First-principles data

CuGeO3 (space group P21/c) was studied in r²SCAN, where its molecular-field ordering temperature equals 16 K and its θ_CW equals -5.9 K. Within r²SCAN, tetragonal Rh4Cu3Sb (space group I4/mmm) is found to have an ε_2^inter(0.5 eV) of 68, an ε_2^inter(0.75 eV) of 35, an ε_2^inter(1 eV) of 29, an ε_2^inter(1.25 eV) of 25, an ε_2^inter(1.5 eV) of 23 and an ε_2^inter(2 eV) of 22. Within r²SCAN+rVV10, Sr2GeTe2S2 (space group P21/m) is found to have an E_above_hull of 17 meV/atom, an E_coh of 4.16 eV per atom, a volumetric mass density of 4.69 g/cm³ and a DFT+SOC formation energy of -1.422 eV per atom. Within r²SCAN+rVV10, rhombohedral Bi2Sb2S3 (space group R-3m) is found to have a one-dimensional rms displacement of Bi atoms at 0 K of 0.037 Å, a one-dimensional rms displacement of Sb atoms at 0 K of 0.043 Å and a one-dimensional rms displacement of S atoms at 0 K of 0.058 Å. Within r²SCAN with HSE06 band edges, a Mg-on-Y substitution in monoclinic LuY3O6 (space group C2) (4c site (0.0, 0.28, 0.25), most favorable growth conditions for this defect) is found to have a defect formation energy with E_F halfway between the VBM and CBM of 0.61 eV. Within r²SCAN+rVV10 and r²SCAN, tetragonal CuCd2GaSe4 (space group I-42m) is found to have a square of the largest thickness-shear coupling factor k of 1.8 %, a max. e31,f (clamped film) of 0.24 C m⁻² and a highest figure of merit for piezoelectric energy harvesting of 0.6 GPa. rhombohedral NiCu6 (space group R-3) was studied in HISS, where its N(E) within ~0.2 eV of E_F equals 0.246 states/eV per atom. Within MGGAC, cubic spinel cadmium indate (+1% uniaxial deformation along [001], cell otherwise fixed) is found to have a calculated direct gap E_g,dir of 1.912 eV. Tm4O4(BO3)Cl (space group P21/c) was studied in r²SCAN, where its bulk modulus of elasticity equals 113 GPa. Within r²SCAN, monoclinic ordered GeHf0.5Zr0.5O3 (space group Pm) (superlattice, 1/1 stacking) is found to have a ΔE_f of -2.7 eV per atom. Within HSE, B on Si's site next to interstitial F in α-quartz SiO2 (space group P3221) (remark: B_Si–F_i(-2) is lower with its parts further apart; B_Si–F_i can rearrange into a lower defect) is found to have a (−/2−) level relative to the valence band maximum of 4.17 eV and a (−/2−) level's depth below the conduction band minimum of 3.62 eV. orthorhombic LiSr3As2H (space group Pnma) was studied in r²SCAN, where its m*_h,b equals 0.29 m_e, its effective hole mass parallel to a equals 11 m_e and its hole mass parallel to the c-axis equals 13 m_e. tetragonal CaMnO3 (calcium manganate) (space group I4/mcm) was studied in r²SCAN+U, where its electron effective mass in the ab plane equals 0.70 m_e and its electron mass parallel to the c-axis equals 0.57 m_e. Within r²SCAN+U, NaFe5O8 (space group Cm) is found to have a magnetic moment of 0.0 μB/atom. BaNiGe2 (space group R-3m) was studied in BLYP, where its N(E) within ~0.2 eV of E_F equals 0.439 states/eV per atom and its average v_F equals 5.088 10⁵ m/s. Within r²SCAN+rVV10 shifted to the HSE06 gap, PbSeCl (space group C2/m) is found to have a calculated blueshift of the absorption onset from the bandgap of 0.06 eV, a direct absorption onset at α = 10 μm⁻¹ of 2.45 eV, an α at 589 nm (direct transitions only) of 4.5 per μm and an ideal solar cell efficiency for a 0.5 μm thick absorber with direct absorption only of 25.6 %. Within r²SCAN, orthorhombic MnSc3N4 (space group Cmmm) is found to have a 3d-projected electron count per Mn site in the occupied bands of 5.1, an occupied Mn 3d band center relative to the Fermi level of -3.58 eV, a 3d-projected electron count per Sc site in the occupied bands of 1.4, an occupied Sc 3d band center relative to the Fermi level of -3.59 eV, a 2p-projected electron count per N site in the occupied bands of 4.3 and an occupied N 2p band center relative to the Fermi level of -3.55 eV. Within r²SCAN, trigonal Sr3Zn2In2Ge4 (space group P-3m1) is found to have an In NQCC (absolute value) of 125 MHz and a highest In NQR frequency of 20.9 MHz. monoclinic Li4FeSbO6 (space group C2) was studied in HSE, where its calculated minimum direct band gap equals 3.85 eV and its calculated SOC-corrected band gap equals 3.82 eV. Within HSE, the As interstitial in h-boron nitride is found to have a (2+/+) level relative to the valence band maximum of 0.56 eV, a (2+/+) level's depth below the conduction band minimum of 4.96 eV, a (+/0) level relative to the valence band maximum of 2.27 eV, a (+/0) level's depth below the conduction band minimum of 3.25 eV, a (0/−) level relative to the valence band maximum of 3.15 eV and a (0/−) level's depth below the conduction band minimum of 2.37 eV. cubic Y6Al2CN (space group Fm-3m) was studied in r²SCAN (remark: metallic, and in good metals electrons carry most of the heat), where its K/μ equals 1.24, its longitudinal sound velocity equals 6.37 km/s, its transverse wave speed c_T equals 3.97 km/s, its mean sound velocity v_m equals 4.38 km/s, its Debye temperature θ_D equals 461 K and its minimum phonon thermal conductivity equals 1.0 W m⁻¹ K⁻¹. orthorhombic Mn3Pd3Pt2 (space group Cmmm) was studied in r²SCAN, where its C11 equals 228 GPa, its C12 equals 151 GPa, its C13 equals 142 GPa, its C22 equals 227 GPa, its C23 equals 124 GPa and its C33 equals 221 GPa. B27-titanium monoboride was studied in r²SCAN, where its L* equals 74, its color coordinate a* equals 1, its color parameter b* equals 1 and its chroma C* equals 1. tetragonal CoRh3Ga2 (space group P4/mmm) was studied in r²SCAN, where its volumetric mass density equals 10.6 g/cm³. hexagonal Ti5Ru (space group P6_3/mmc) was studied in r²SCAN, where its unscreened plasma energy of the conduction electrons equals 2.14 eV, its lowest plasmon energy equals 10.58 eV, its Q_LSP (−ε′/ε″) at 633 nm equals 0.11, its total solar absorptance of an opaque surface equals 40 %, its visible light transmittance of a 10 nm film equals 23 % and its hyperbolic bandwidth equals 0.00 eV. Within r²SCAN and r²SCAN+rVV10, trigonal WSeS (tungsten sulfoselenide) (space group P-3m1) is found to have a static dielectric constant ε_0 of 11. tetragonal EuAg2Si2 (space group I4/mmm) was studied in HSE, where its softest optical mode frequency at q = 0 (negative if unstable) equals 95.03 1/cm. hexagonal MnZn3 (space group P6_3/mmc) was studied in r²SCAN, where its rigidity modulus equals 44 GPa and its Young's modulus of elasticity equals 114 GPa. Within r²SCAN+rVV10 with HSE06 band edges, a fcc Ag (111)/rhombohedral LaAlO3 (11-20) Schottky contact (remark: this method failed a lab check: a barrier's change between two metals on one substrate) is found to have a Schottky barrier height for electrons of 1.52 eV and a Schottky barrier height for holes of 3.72 eV. Rb2Mg3GeAs4 (space group C222) was studied in r²SCAN+SOC, where its valence-band spin splitting equals 35 meV and its spin splitting Δ_CB equals 2 meV. monoclinic SrP3 (space group C2/m) was studied in r²SCAN, where its vib. free energy (50 K) equals 43 meV/atom, its vib. free energy (100 K) equals 40 meV/atom, its vib. free energy (200 K) equals 25 meV/atom, its vib. free energy (298 K) equals 1 meV/atom, its vib. free energy (600 K) equals -115 meV/atom and its vib. free energy (1000 K) equals -327 meV/atom. cubic Sc12MgNi6 (space group Im-3) was studied in r²SCAN, where its electron population outside the atomic regions per formula unit equals 0.67.